DFT results

Crystal	Symmetry	Functional	m_spin(Mn) [Bohr magnetons]
ZnMn2O4	I41/amd	vdW-DF3-opt2	3.07